{"compound": "CsBa2NpO5", "space_group": "Immm, #71", "method": "r²SCAN+U", "magnitude of the Ba quadrupole coupling constant [MHz]": 53.1, "position of the highest-frequency peak in the barium NQR spectrum [MHz]": 27.9}
{"compound": "LiTeO2Cl", "space_group": "P2_1/m, #11", "method": "r²SCAN+rVV10", "closest Te–O contact distance [angstrom]": 1.84, "closest Li–O contact distance [angstrom]": 1.98, "closest Li–Cl contact distance [angstrom]": 2.38}